- TbInO3 (P63cm): DFT-PBEsol formation energy -2.6 eV/atom
- ZrRhPd (Cmmm): DFT-r2SCAN formation energy -0.8 eV/atom
- SrRuZnH₆ (R3m): DFT-r2SCAN formation energy -0.3 eV/atom
- SnMoSe₄ (C2/m): r2SCAN+rVV10 formation energy -0.4 eV/atom
- Cs15KTa8I48 (F-43m): r2SCAN+rVV10 formation energy -1.1 eV/atom
- Zr₀.₂₅Ta₀.₇₅Ir₃ (Pm3̄m), random mixed crystal: DFT-r2SCAN formation energy -0.8 eV/atom
- RhAlSi (P2₁/m): DFT-r2SCAN formation energy -0.6 eV/atom
- LaCo₂Ge₂ (I4/mmm): DFT-PBEsol formation energy -0.6 eV/atom
- Ta₂RuAu (P4/mmm): DFT-r2SCAN formation energy -0.2 eV/atom
- C7H8Cl2Pt (C2/c): r2SCAN+rVV10 formation energy -0.1 eV/atom
- Mg3Pd4Sb (R-3m): DFT-r2SCAN formation energy -0.7 eV/atom
- LiCu₃TiS₄ (P4̄3m): r2SCAN+rVV10 formation energy -1.0 eV/atom
- Cs₂DyLuS₄ (P3̄m1): r2SCAN+rVV10 formation energy -2.2 eV/atom
- La2GeSi3 (Imm2): DFT-r2SCAN formation energy -0.7 eV/atom
- LiMo6S8 (R-3): DFT-r2SCAN formation energy -0.9 eV/atom
- InGaAlSb3 (Cc): DFT (LDA) (remark: doubtful: it includes the strain energy of another functional's geometry) formation energy -0.1 eV/atom